| crystal | space group | case | theory | result |
|---|---|---|---|---|
| P<sub>2</sub>RbS<sub>7</sub>V | C2 | at a temperature of 300 K | r²SCAN+rVV10 | median group velocity v<sub>g</sub> of the heat carriers in the direction of maximum thermal conductivity 1.3 km s⁻¹; median τ of heat-carrying phonons along the κ<sub>max</sub> direction 2.0 ps |
| GeS<sub>2</sub> | P4<sub>2</sub>/nmc | at a temperature of 300 K | r²SCAN+rVV10 | median group velocity v<sub>g</sub> of the heat carriers in the direction of maximum thermal conductivity 3.5 km s⁻¹; median τ of heat-carrying phonons along the κ<sub>max</sub> direction 13 ps |
| BeO | P63/m | at 600 K | r²SCAN | median group velocity v<sub>g</sub> of the heat carriers in the direction of maximum thermal conductivity 4.8 km s⁻¹; median τ of heat-carrying phonons along the κ<sub>max</sub> direction 4.1 ps |
| sodalite-type Al<sub>6</sub>Ca<sub>4</sub>O<sub>13</sub> | - | at a temperature of 600 K | r²SCAN | median group velocity v<sub>g</sub> of the heat carriers 3.3 km s⁻¹ |
| Ca2InAlSe5 | Cmc21 | at 300 K | r²SCAN+rVV10 | median group velocity v<sub>g</sub> of the heat carriers in the direction of maximum thermal conductivity 1.3 km s⁻¹; median τ of heat-carrying phonons along the κ<sub>max</sub> direction 2.3 ps |
| SnTeSe4 | P2/m | at 300 K | r²SCAN+rVV10 | median group velocity v<sub>g</sub> of the heat carriers in the most thermally resistive direction 1.1 km s⁻¹; median relaxation time of heat-carrying phonons along the lowest-κ direction 54 ps |
| C<sub>3</sub>Cr<sub>2</sub>N<sub>6</sub> | R-3c | at a temperature of 600 K | r²SCAN | median group velocity v<sub>g</sub> of the heat carriers 3.7 km s⁻¹ |
| 6H-CdI<sub>2</sub> | P-3m1 | at a temperature of 300 K | r²SCAN+rVV10 | median group velocity v<sub>g</sub> of the heat carriers in the direction of maximum thermal conductivity 1.2 km s⁻¹; median τ of heat-carrying phonons along the κ<sub>max</sub> direction 6.0 ps |
| O<sub>6</sub>PdSrTe | P312 | at a temperature of 300 K | r²SCAN | median group velocity v<sub>g</sub> of the heat carriers in the direction of maximum thermal conductivity 2.2 km s⁻¹; median τ of heat-carrying phonons along the κ<sub>max</sub> direction 13 ps |
| CdO<sub>4</sub>U | Cmmm | at a temperature of 300 K | r²SCAN | median group velocity v<sub>g</sub> of the heat carriers in the most thermally resistive direction 2.0 km s⁻¹; median relaxation time of heat-carrying phonons along the lowest-κ direction 12 ps |
| O<sub>5</sub>UV | Pbcm | at a temperature of 600 K | r²SCAN+U | median group velocity v<sub>g</sub> of the heat carriers in the direction of maximum thermal conductivity 3.7 km s⁻¹; median τ of heat-carrying phonons along the κ<sub>max</sub> direction 2.6 ps |
| ordered AgSn<sub>0.5</sub>Si<sub>0.5</sub>Te<sub>2</sub> | Fmm2 | at a temperature of 300 K | r²SCAN+rVV10 | median group velocity v<sub>g</sub> of the heat carriers in the most thermally resistive direction 0.99 km s⁻¹; median relaxation time of heat-carrying phonons along the lowest-κ direction 8.8 ps |
| rhombohedral CuFeO<sub>2</sub> | - | at a temperature of 300 K | r²SCAN+U | median group velocity v<sub>g</sub> of the heat carriers in the most thermally resistive direction 2.5 km s⁻¹; median relaxation time of heat-carrying phonons along the lowest-κ direction 28 ps |
| BaGa<sub>2</sub>Se<sub>4</sub> | I422 | at a temperature of 600 K | r²SCAN+rVV10 | median group velocity v<sub>g</sub> of the heat carriers in the most thermally resistive direction 1.2 km s⁻¹; median relaxation time of heat-carrying phonons along the lowest-κ direction 7.3 ps |
| Mn<sub>5</sub>O<sub>15</sub>Sr<sub>6</sub> | R32 | at a temperature of 300 K | r²SCAN+U | median group velocity v<sub>g</sub> of the heat carriers in the direction of maximum thermal conductivity 2.5 km s⁻¹; median τ of heat-carrying phonons along the κ<sub>max</sub> direction 1.1 ps |
| LaBi3S6 | P21/m | at 600 K | r²SCAN+rVV10 | median group velocity v<sub>g</sub> of the heat carriers in the direction of maximum thermal conductivity 1.3 km s⁻¹; median τ of heat-carrying phonons along the κ<sub>max</sub> direction 3.6 ps |